DFT results

Crystal, Symmetry, Case, Method, Remark, Result
RhAuBi2, P-3m1, -, DFT-r2SCAN, -, calculated band gap 0.0 eV
Mo0.25W0.75Se2/MoSeTe van der Waals heterostructure, -, -, r²SCAN+rVV10 with HSE06 band edges, -, conduction band step from MoSeTe to Mo0.25W0.75Se2 -0.171 eV
LuSbO4, "P2/c, monoclinic", -, HSE06+BSE, -, n(589 nm) with excitonic effects 2.063
BaAu5, P6/mmm, -, DFT-r2SCAN, -, electronic density of states N(EF) with SO coupling 0.49 per eV per atom
LaVON, P4/nmm, -, DFT-r2SCAN, -, shear modulus G 41.4 GPa; elastic modulus (E) 112 GPa; negative ratio of transverse to axial strain 0.36; crystallographic density Dx 5.52 g/cm³; modulus of hydrostatic compression 129 GPa; universal anisotropy 3.3
MnFe7, "Fm-3m, cubic", with the lattice vectors of MnNi7, MEAM (force field), -, wavenumber of the lowest-lying optical phonon at the Brillouin zone centre (negative if imaginary) 105.9 cm^-1
TiTa2Nb5, "I4/mmm, tetragonal", -, PET-OMat-S (machine-learned potential), without LO-TO splitting, ω_max(Γ) 206 cm^-1
CsHgIn2Br8, "R-3, rhombohedral", -, r²SCAN+rVV10, -, principal EFG component Vzz at the Cs site -2.58 ×10²¹ V/m²; η of the EFG at Cs 0.01; magnitude of CQ(Cs) 0.214 MHz; highest pure quadrupole resonance frequency of cesium 0.046 MHz; principal EFG component Vzz at the In site -0.43 ×10²¹ V/m²; η of the EFG at In 0.14